Q: What does r²SCAN give for GaN4PSi [R3]?
A: The unit cell volume (hexagonal axes, 126 atoms) is 1362 Å³.

Task: estimate the r²SCAN result for AgSTl [P-6m2].
Answer: cell volume V 73.34 Å³ and number of formula units Z 1

Task: estimate the PET-MAD-S 1.6 (machine-learned potential) result for In3GaSb4 [I-42m].
Answer: unit cell volume 1068 Å³ and number of formula units Z 4

Q: What does r²SCAN give for CoPdSn4 [P4/mmm]?
A: The unit cell volume is 125.7 Å³, the number of atoms in the cell is 6 and the volume per atom is 20.96 Å³.

Q: What does GGA-PBEsol give for SmLaRh2Ni2 [Imm2]?
A: The cell volume (Z = 2) is 198.9 Å³.

Q: What does r²SCAN+rVV10 give for P2RuZr [P63/mmc]?
A: The cell volume V (8 atoms) is 130.6 Å³.

Task: estimate the r²SCAN result for Pd5Rh4V4 [I4/m].
Answer: conventional cell volume 365.8 Å³, number of atoms in the cell 26 and volume per atom 14.07 Å³

Task: estimate the r²SCAN+rVV10 result for BiTaTi2 [P4/nmm].
Answer: conventional cell volume 166.3 Å³ and number of formula units Z 2